First-principles data

r2SCAN+D3(BJ) predicts that gamma-GaSe (R3m) (+1.6% [11-20] uniaxial strain) (remark: without LO-TO splitting) has a top optical phonon of 308 cm⁻¹. As measured, unstrained GaSe (γ, R3m) has a highest zone-centre phonon of 307.4 cm⁻¹ (single crystal, 298 K, A1 mode, Raman scattering).
r2SCAN+rVV10 with HSE06 band edges predicts that chlorine substituting for oxygen in monoclinic C10H10Na2O8S2 (P2_1/c) (defect on 4e at 0.09, 0.08, 0.8, at the chemical potentials of the phases the host would decompose to) (remark: further charges may be stable) has a formation energy with Fermi level in mid gap of 2.13 eV.
r²SCAN predicts that a (112)-oriented surface of tetragonal BeAg2SiS4 (I-4) has a surface energy of 0.56 J/m².
r²SCAN gives hexagonal NdCsO2 (P6_3/mmc) a highest phonon frequency of 473 cm-1, a highest longitudinal phonon frequency at gamma of 456 cm-1, a mean phonon frequency of 210 cm-1, a Debye temperature of the mean phonon frequency of 403 K, a widest phonon gap of 8 cm-1 and a zero point energy of 39.1 meV/atom.